Mg2Hf3Cu (P4/mmm) was studied in DFT (PBEsol), where its isotropically averaged Drude plasma energy equals 4.516 eV, its intraband plasma energy for polarisation parallel to the basal plane equals 5.317 eV, its ω_p ∥ c equals 2.155 eV, its bulk resistivity × MFP, directional mean equals 10.12 10⁻¹⁶ Ω m², its in-plane ρλ product equals 7.304 10⁻¹⁶ Ω m² and its bulk resistivity × MFP, c direction equals 44.40 10⁻¹⁶ Ω m².